Calculated properties

With DFT-r2SCAN, we obtain for Mg6Pd5Au [Cmmm] a mean Bader basin volume (Mg) of 5.5 Å³, a mean Bader basin volume (Pd) of 26.0 Å³ and a mean Bader basin volume (Au) of 28.7 Å³.
With DFT-r2SCAN, we obtain for Ta12V [R-3m] a mean Bader basin volume (Ta) of 18.6 Å³ and a mean Bader basin volume (V) of 12.9 Å³.
Calculations on RbIF2 [R-3m] with DFT-r2SCAN yield a mean Bader basin volume (Rb) of 27.7 Å³, a mean Bader basin volume (I) of 47.7 Å³ and a mean Bader basin volume (F) of 16.9 Å³.
With r2SCAN+rVV10, we obtain for FrPbI2Br [P4/mmm] a mean Bader basin volume (Fr) of 51.1 Å³, a mean Bader basin volume (Pb) of 24.8 Å³, a mean Bader basin volume (I) of 54.7 Å³ and a mean Bader basin volume (Br) of 44.9 Å³.
Calculations on Sc3FeAg [P2_1/m] with DFT-r2SCAN yield a mean Bader basin volume (Sc) of 14.2 Å³, a mean Bader basin volume (Fe) of 24.4 Å³ and a mean Bader basin volume (Ag) of 35.0 Å³.
Calculations on MnPt6Zn5 [Cmmm] with DFT-r2SCAN yield a mean Bader basin volume (Mn) of 9.8 Å³, a mean Bader basin volume (Pt) of 18.4 Å³ and a mean Bader basin volume (Zn) of 10.2 Å³.
With DFT-r2SCAN, we obtain for NaPd5As2 [Immm] a mean Bader basin volume (Na) of 9.4 Å³, a mean Bader basin volume (Pd) of 18.7 Å³ and a mean Bader basin volume (As) of 17.9 Å³.
Calculations on C8H20AuF6N4P [C2/m] with r2SCAN+rVV10 yield a mean Bader basin volume (N) of 11.9 Å³, a mean Bader basin volume (H) of 5.8 Å³, a mean Bader basin volume (Au) of 30.4 Å³, a mean Bader basin volume (C) of 8.6 Å³, a mean Bader basin volume (P) of 2.1 Å³ and a mean Bader basin volume (F) of 14.6 Å³.